Computed values

[r2SCAN + spin-orbit coupling] Rb₃LaAc₂S₆ in C2/m: valence spin splitting = 0.00 meV, valence spin splitting coefficient α = 0.00 eV Å, conduction spin splitting = 0.00 meV, conduction spin splitting coefficient α = 0.00 eV Å
[r2SCAN + spin-orbit coupling] K₄(CO₃)₂·3H₂O in C2/c: valence spin splitting = 0.00 meV, valence spin splitting coefficient α = 0.00 eV Å, conduction spin splitting = 0.00 meV, conduction spin splitting coefficient α = 0.00 eV Å
[r2SCAN + spin-orbit coupling] Fr₃Y(AsO₄)₂ in P-3m1: valence spin splitting = 0.00 meV, valence spin splitting coefficient α = 0.00 eV Å, conduction spin splitting = 0.00 meV, conduction spin splitting coefficient α = 0.00 eV Å
[r2SCAN + spin-orbit coupling] Na₂S₃ in C2/c: valence spin splitting = 0.00 meV, valence spin splitting coefficient α = 0.00 eV Å, conduction spin splitting = 0.00 meV, conduction spin splitting coefficient α = 0.00 eV Å
[r2SCAN + spin-orbit coupling] Sn2(SO4)F2·H2O in P21/c: valence spin splitting = 0.00 meV, valence spin splitting coefficient α = 0.00 eV Å, conduction spin splitting = 0.00 meV, conduction spin splitting coefficient α = 0.00 eV Å
[r2SCAN + spin-orbit coupling] Bi₂TeSeI₂ in Pm: valence spin splitting = 61 meV, conduction spin splitting = 20 meV, conduction spin splitting coefficient α = 0.66 eV Å
[r2SCAN + spin-orbit coupling] AcScUO₆ in P-31c: valence spin splitting = 0.00 meV, valence spin splitting coefficient α = 0.00 eV Å, conduction spin splitting = 0.00 meV, conduction spin splitting coefficient α = 0.00 eV Å
[r2SCAN + spin-orbit coupling] LaRhTeO6 in P-31c: valence spin splitting = 0.00 meV, valence spin splitting coefficient α = 0.00 eV Å, conduction spin splitting = 0.00 meV, conduction spin splitting coefficient α = 0.00 eV Å
[r2SCAN + spin-orbit coupling] C₈H₄N₄O₂Pb in C222₁: valence spin splitting = 5 meV, conduction spin splitting = 3 meV
[r2SCAN + spin-orbit coupling] Na₅TlSn₃ in P2₁/c: valence spin splitting = 0.00 meV, valence spin splitting coefficient α = 0.00 eV Å, conduction spin splitting = 0.00 meV, conduction spin splitting coefficient α = 0.00 eV Å
[r2SCAN + spin-orbit coupling] La2S6O21 in P-1: valence spin splitting = 0.00 meV, valence spin splitting coefficient α = 0.00 eV Å, conduction spin splitting = 0.00 meV, conduction spin splitting coefficient α = 0.00 eV Å
[r2SCAN + spin-orbit coupling] Rb2Mg3GeP4 in C222: valence spin splitting = 5 meV, conduction spin splitting = 6 meV